[DFT-r2SCAN] Cs₂Li₂SiO₄ (space group P1̄, No. 2): cesium phonon band centre = 72 cm⁻¹, lithium phonon band centre = 429 cm⁻¹, silicon phonon band centre = 566 cm⁻¹, oxygen phonon band centre = 425 cm⁻¹
[r2SCAN+rVV10] AgBi₅Te₈ (space group F4̄3m, No. 216): silver phonon band centre = 70 cm⁻¹, bismuth phonon band centre = 68 cm⁻¹, tellurium phonon band centre = 87 cm⁻¹